Q: What does r²SCAN+rVV10 give for SeBr2Cl2 (space group I-42m, no. 121)?
A: The theoretical Kane energy at the minimum direct band gap is 0.01 eV.

Q: What does DFT-r2SCAN give for Sr5Hg7Ti12O36 (space group P-1, no. 2)?
A: The theoretical Kane energy at the minimum direct band gap is 0.07 eV.

Task: estimate the DFT-r2SCAN result for Ge9N8Se2S4 (space group Pma2, no. 28).
Answer: theoretical Kane energy at the minimum direct band gap 0.59 eV

Q: What does DFT-r2SCAN give for LaCu2BS4 (space group I-42m, no. 121) (gap: HSE06, wavelength: 589, thickness: 500)?
A: The theoretical Kane energy at the minimum direct band gap is 0.00 eV.

Q: What does DFT-r2SCAN give for Ca3Ga4MoO12 (space group Ia-3, no. 206) (gap: HSE06, wavelength: 589, thickness: 500)?
A: The theoretical Kane energy at the minimum direct band gap is 0.00 eV.

Task: estimate the r²SCAN+rVV10 result for vacancy-ordered double perovskite Rb2HfBr6 (space group Fm-3m, no. 225) (gap: HSE06, wavelength: 589, thickness: 500).
Answer: theoretical Kane energy at the minimum direct band gap 0.00 eV

Q: What does r²SCAN+rVV10 give for ZrI2Cl (space group Pmmn, no. 59) (gap: HSE06, wavelength: 589, thickness: 500)?
A: The theoretical Kane energy at the minimum direct band gap is 0.03 eV.

Task: estimate the r²SCAN+rVV10 result for SrSbF5 (space group Pbcm).
Answer: theoretical Kane energy at the minimum direct band gap 0.17 eV

Task: estimate the DFT-r2SCAN result for SrSbO3 (space group P2_1/c, no. 14).
Answer: theoretical Kane energy at the minimum direct band gap 2.37 eV

Q: What does r²SCAN+rVV10 give for Rb3P4F3 (space group P2/m)?
A: The theoretical Kane energy at the minimum direct band gap is 2.20 eV.

Q: What does r²SCAN+rVV10 give for AgI2 (space group P2_1/c, no. 14)?
A: The theoretical Kane energy at the minimum direct band gap is 0.01 eV.

Task: estimate the DFT-r2SCAN result for Cd2Nb2O7 (space group Fd-3m, no. 227).
Answer: theoretical Kane energy at the minimum direct band gap 0.00 eV

Q: What does r²SCAN+rVV10 give for Sn2SiSF6 (space group P1)?
A: The theoretical Kane energy at the minimum direct band gap is 0.03 eV.

Task: estimate the DFT-r2SCAN result for wurtzite BP.
Answer: theoretical Kane energy at the minimum direct band gap 0.89 eV

Task: estimate the r²SCAN+rVV10 result for MgBe2Cl6 (space group C2, no. 5) (gap: HSE06, wavelength: 589, thickness: 500).
Answer: theoretical Kane energy at the minimum direct band gap 5.50 eV